First-principles data

Task: estimate the r²SCAN+rVV10 result for 2H-MoSe₂.
Answer: energy above the hull (EAH) 0.0 meV atom⁻¹, cohesive energy (E_coh) 4.56 eV atom⁻¹ and crystallographic density Dx 6.81 g cm⁻³
Measurements on it find a cohesive energy of 4.55 eV per atom (heats of formation) and a density of 6.9 g/cm³ (2H).

Task: estimate the r2SCAN result for BaCaAl₄O₈ (space group Imm2, no. 44).
Answer: energy above the hull (EAH) 0.0 meV atom⁻¹, cohesive energy (E_coh) 6.28 eV atom⁻¹ and crystallographic density Dx 3.73 g cm⁻³

Task: estimate the r2SCAN result for AgBiCu2F8 (space group I422).
Answer: energy above the hull (EAH) 1 meV atom⁻¹, cohesive energy (E_coh) 3.65 eV atom⁻¹, crystallographic density Dx 6.14 g cm⁻³ and formation enthalpy with spin-orbit coupling -1.936 eV atom⁻¹

Q: What does r²SCAN+U give for Rb₂Np₂O₇ (space group Imma, no. 74)?
A: The energy above the hull (EAH) is 0.0 meV atom⁻¹ and the crystallographic density Dx is 6.59 g cm⁻³.

Q: What does r²SCAN+rVV10 give for (HCl)(Cl₂) (space group P1̄, no. 2)?
A: The energy above the hull (EAH) is 7 meV atom⁻¹, the cohesive energy (E_coh) is 1.98 eV atom⁻¹ and the crystallographic density Dx is 2.01 g cm⁻³.

Task: estimate the r2SCAN result for Ho₂S₃ (space group P2₁/m, no. 11) (remark: 4f levels left out).
Answer: energy above the hull (EAH) 8 meV atom⁻¹ and crystallographic density Dx 6.05 g cm⁻³
Measurements on it find a density of 6.06 g/cm³ (δ).

Task: estimate the r²SCAN+rVV10 result for TlPuCl₅ (space group C2/c, no. 15).
Answer: energy above the hull (EAH) 56 meV atom⁻¹, cohesive energy (E_coh) 3.65 eV atom⁻¹, crystallographic density Dx 5.07 g cm⁻³ and formation enthalpy with spin-orbit coupling -1.841 eV atom⁻¹

Task: estimate the r²SCAN+rVV10 result for BiCdO₂Cl (space group P2₁/m, no. 11).
Answer: energy above the hull (EAH) 0.0 meV atom⁻¹, cohesive energy (E_coh) 3.61 eV atom⁻¹, crystallographic density Dx 6.97 g cm⁻³ and formation enthalpy with spin-orbit coupling -1.353 eV atom⁻¹

Task: estimate the r²SCAN+U result for rutile VO2 (space group P42/mnm).
Answer: energy above the hull (EAH) 9 meV atom⁻¹ and crystallographic density Dx 4.64 g cm⁻³
Measurements on it find a density of 4.65 g/cm³ (C4 (rutile type)).

Q: What does r²SCAN+rVV10 give for C₅H₇Cl₃O (space group P2₁/c, no. 14)?
A: The energy above the hull (EAH) is 261 meV atom⁻¹, the cohesive energy (E_coh) is 4.10 eV atom⁻¹ and the crystallographic density Dx is 1.66 g cm⁻³.

Q: What does r²SCAN+rVV10 give for Tl3PrSm2Se6 (space group C2/m) (remark: 4f levels left out)?
A: The energy above the hull (EAH) is 1 meV atom⁻¹, the crystallographic density Dx is 7.05 g cm⁻³ and the formation enthalpy with spin-orbit coupling is -1.556 eV atom⁻¹.

Task: estimate the r2SCAN result for Sr₆TiO₈ (space group Fm3̄m, no. 225).
Answer: energy above the hull (EAH) 74 meV atom⁻¹, cohesive energy (E_coh) 5.62 eV atom⁻¹ and crystallographic density Dx 4.63 g cm⁻³

Task: estimate the r²SCAN+rVV10 result for TlHoSiS₄ (space group P2₁/m, no. 11) (remark: 4f levels left out).
Answer: energy above the hull (EAH) 0.0 meV atom⁻¹, crystallographic density Dx 5.24 g cm⁻³ and formation enthalpy with spin-orbit coupling -1.336 eV atom⁻¹

Q: What does r2SCAN give for Na₂LiRhO₄ (space group P2/m, no. 10)?
A: The energy above the hull (EAH) is 0.0 meV atom⁻¹, the cohesive energy (E_coh) is 4.04 eV atom⁻¹ and the crystallographic density Dx is 4.38 g cm⁻³.

Task: estimate the r²SCAN+rVV10 result for Rb₂PbCd₂Te₄ (space group C2/m, no. 12).
Answer: energy above the hull (EAH) 0.0 meV atom⁻¹, cohesive energy (E_coh) 2.75 eV atom⁻¹, crystallographic density Dx 5.66 g cm⁻³ and formation enthalpy with spin-orbit coupling -0.784 eV atom⁻¹

Task: estimate the r²SCAN+rVV10 result for NaGaHfBr6 (space group P-31c).
Answer: energy above the hull (EAH) 46 meV atom⁻¹, cohesive energy (E_coh) 3.57 eV atom⁻¹, crystallographic density Dx 4.43 g cm⁻³ and formation enthalpy with spin-orbit coupling -1.376 eV atom⁻¹

Task: estimate the r2SCAN result for RbCuNb₃Cl₉ (space group P1̄, no. 2).
Answer: energy above the hull (EAH) 30 meV atom⁻¹, cohesive energy (E_coh) 4.09 eV atom⁻¹ and crystallographic density Dx 3.80 g cm⁻³

Task: estimate the r²SCAN+rVV10 result for SnNTe (space group P2₁/c, no. 14).
Answer: energy above the hull (EAH) 77 meV atom⁻¹, cohesive energy (E_coh) 3.72 eV atom⁻¹, crystallographic density Dx 4.48 g cm⁻³ and formation enthalpy with spin-orbit coupling -0.118 eV atom⁻¹

Q: What does r²SCAN+rVV10 give for C₇H₂ClF₃O₂ (space group P2₁/c, no. 14)?
A: The energy above the hull (EAH) is 233 meV atom⁻¹, the cohesive energy (E_coh) is 5.25 eV atom⁻¹ and the crystallographic density Dx is 2.05 g cm⁻³.

Task: estimate the r2SCAN result for NaCuZr₂Se₅ (space group Cmcm, no. 63).
Answer: energy above the hull (EAH) 0.0 meV atom⁻¹, cohesive energy (E_coh) 4.59 eV atom⁻¹ and crystallographic density Dx 5.09 g cm⁻³

Q: What does r²SCAN+U+rVV10 give for Rb₃Cd₂CrCl₉ (space group C2/m, no. 12)?
A: The energy above the hull (EAH) is 21 meV atom⁻¹ and the crystallographic density Dx is 3.52 g cm⁻³.

Q: What does r²SCAN+rVV10 give for LiTl₂SnBr₆ (space group P2₁/c, no. 14)?
A: The energy above the hull (EAH) is 60 meV atom⁻¹, the cohesive energy (E_coh) is 2.88 eV atom⁻¹, the crystallographic density Dx is 5.60 g cm⁻³ and the formation enthalpy with spin-orbit coupling is -0.971 eV atom⁻¹.

Task: estimate the r²SCAN+U result for monoclinic La₂ZnMnO₆.
Answer: energy above the hull (EAH) 0.0 meV atom⁻¹ and crystallographic density Dx 6.92 g cm⁻³

Task: estimate the r²SCAN+rVV10 result for CsMnS₂ (space group C2/c, no. 15).
Answer: energy above the hull (EAH) 39 meV atom⁻¹, cohesive energy (E_coh) 3.79 eV atom⁻¹ and crystallographic density Dx 3.48 g cm⁻³